r2SCAN meta-GGA predicts that PdCuGa2 (P4/mmm) has a resistivity–mean free path product along the worst axis of 10.5 ×10⁻¹⁶ Ω m².
r2SCAN+U predicts that SrLa3Mn4O12 (Im-3m) has an electric field gradient asymmetry η at the manganese nucleus of 0.00, a Mn quadrupolar coupling magnitude of 3.10 MHz, a highest Mn NQR frequency of 0.929 MHz, an oxygen electric field gradient (V$_{zz}$) of 7.03 ×10²¹ V/m², an electric field gradient asymmetry η at the oxygen nucleus of 0.15 and an O quadrupolar coupling magnitude of 4.35 MHz.
r2SCAN+U predicts that the (01-12) surface of Cr2O3 (R-3c) has a valence band maximum below the vacuum level of 5.43 eV.
r2SCAN + SOC gives electrons in HfGe2O6 (C2/c) a max. power factor/τ (T = 300 K) of 3.2 ×10¹⁰ W/(m K² s), a max. power factor/τ (T = 600 K) of 9.0 ×10¹⁰ W/(m K² s) and a max. power factor/τ (T = 900 K) of 17 ×10¹⁰ W/(m K² s).
r2SCAN meta-GGA gives Bi at infinite dilution in orthorhombic platinum silicide (remark: it replaces Si) an enthalpy of solution at saturation of 2.18 eV and a misfit volume ΔV of 14.3 Å³ per solute atom.
r2SCAN+rVV10 gives triclinic C$_{18}$H$_{18}$ClFeN (P$\bar{1}$, #2) a mean Bader atomic volume of nitrogen of 10.7 Å³, a mean Bader atomic volume of hydrogen of 6.3 Å³, a mean Bader atomic volume of iron of 10.2 Å³, a mean Bader atomic volume of carbon of 10.2 Å³ and a mean Bader atomic volume of chlorine of 29.4 Å³.
r2SCAN meta-GGA gives the (021) facet of orthorhombic Zr$_{3}$RuO (Cmcm, #63) (outermost layer half a plane of Zr, subsurface Zr and Ru) a work function φ of 3.71 eV.
r2SCAN + SOC gives tetragonal CuGa$_{3}$P$_{2}$Se$_{2}$ (P$\bar{4}$m2, #115) (remark: The undoped crystal's own electrons and holes change the coefficient by 10 μV/K or more up to 10¹⁹ per cm³ at 900 K, and the second set's often at heavier doping and lower temperature too. Those values hang on the gap, and on giving electrons and holes the same relaxation time. r2SCAN usually makes a gap too narrow. HSE06 gives these bands a gap of 1.53 eV) an undoped Seebeck coefficient α at 600 K (scattering rate ∝ DOS) of -664 μV/K and an undoped Seebeck coefficient α at 900 K (scattering rate ∝ DOS) of -442 μV/K.
r2SCAN+rVV10 predicts that the R$\bar{3}$m CdCN$_{2}$(01$\bar{1}$2)/F$\bar{4}$3m GaP(100) interface has a work of separation per unit area of 0.807 J/m², a shortest interatomic distance across the interface of 2.02 Å and an interface dipole (ID) of -0.811 eV.
DFT-LDA predicts that tetragonal HfIr$_{5}$Al$_{4}$ (P4/mmm, #123) has a density of electronic states g(E) within roughly 0.2 eV on either side of the Fermi level of 0.232 states/eV per atom.
r2SCAN meta-GGA gives cubic BaSrPd$_{4}$ (F$\bar{4}$3m, #216) an interband contribution to ε$_{2}$ at 0.5 eV of 22, an interband contribution to ε$_{2}$ at 0.75 eV of 20, an interband contribution to ε$_{2}$ at 1 eV of 19, an interband contribution to ε$_{2}$ at 1.25 eV of 20, an interband contribution to ε$_{2}$ at 1.5 eV of 25 and an interband contribution to ε$_{2}$ at 2 eV of 23.
r2SCAN+U gives Ac2CoScO6 (C2/m) a Sc quadrupolar coupling magnitude of 1.43 MHz, a highest Sc NQR frequency of 0.298 MHz, an actinium electric field gradient (V$_{zz}$) of -6.45 ×10²¹ V/m² and an electric field gradient asymmetry η at the actinium nucleus of 0.89.
r2SCAN with HSE06 band edges predicts that the AlN(000$\bar{1}$)/RhPb$_{2}$ interface (remark: this method failed its lab check) has a Schottky barrier Φ$_{n}$ of 3.74 eV and a Schottky barrier Φ$_{p}$ of 1.87 eV.
r2SCAN meta-GGA predicts that triclinic RaSrBiCmO$_{6}$ (P$\bar{1}$, #2) has a radium electric field gradient (V$_{zz}$) of 7.82 ×10²¹ V/m², an electric field gradient asymmetry η at the radium nucleus of 0.52, a strontium electric field gradient (V$_{zz}$) of -7.76 ×10²¹ V/m², an electric field gradient asymmetry η at the strontium nucleus of 0.38, a Sr quadrupolar coupling magnitude of 57.3 MHz and a highest Sr NQR frequency of 9.43 MHz.
r2SCAN+rVV10 with HSE06 band edges predicts that Ti(0001) on Si3N4(10−10) (β-silicon nitride structure) has a Schottky barrier Φ$_{n}$ of 2.81 eV.
r2SCAN meta-GGA predicts that orthorhombic BiSc$_{2}$IrO$_{8}$ (Cmmm, #65) has a one-dimensional rms displacement of Bi atoms at 298 K of 0.061 Å, a one-dimensional rms displacement of Sc atoms at 298 K of 0.067 Å, a one-dimensional rms displacement of Ir atoms at 298 K of 0.051 Å and a one-dimensional rms displacement of O atoms at 298 K of 0.080 Å.
DFT (PBEsol) gives monoclinic Li$_{2}$Tl$_{2}$SSe$_{3}$ (C2, #5) a cell volume per atom of 25.8 Å³/atom.
r2SCAN meta-GGA predicts that rhombohedral NiCrTe$_{3}$ (R$\bar{3}$, #148) has an E$_{form}$ of -0.25 eV/atom.
HSE06+D3(BJ) predicts that TaSn3SSe7 (P3m1) (-1% biaxial strain in the (0001) plane) has a cell volume per atom of 22.8 Å³/atom.
r2SCAN meta-GGA gives tetragonal Sr$_{2}$ScPt$_{3}$As$_{4}$ (P$\bar{4}$m2, #115) a resistivity–mean free path product along the worst axis of 147 ×10⁻¹⁶ Ω m².
r2SCAN with HSE06 band edges gives Nd on Sr's site in Sr2ZnSi2O7 (P-421m) (remark: further charges may be stable) a number of unpaired electrons outside 4f shells in charge state +1 of 0.00 and a number of unpaired electrons outside 4f shells in charge state 0 of 1.
r2SCAN+rVV10 predicts that orthorhombic Ba$_{2}$HOI (Cmme, #67) has a mass density of 4.96 g/cc, an E$_{hull}$ (compound itself excluded from the hull) of -36 meV/atom and a cohesive energy of 4.28 eV/atom.
r2SCAN meta-GGA predicts that tetragonal Ni$_{9}$Zn$_{2}$Ge (P4/mmm, #123) has a cell volume per atom of 11.0 Å³/atom.
r2SCAN+rVV10 gives the P6$_{3}$/mcm Zr$_{5}$Ge$_{3}$(10$\bar{1}$0)/P$\bar{3}$m1 Cs$_{2}$PtC$_{2}$(10$\bar{1}$0) interface (remark: this method failed a lab check: work of separation) a work of separation per unit area of 0.37 J/m².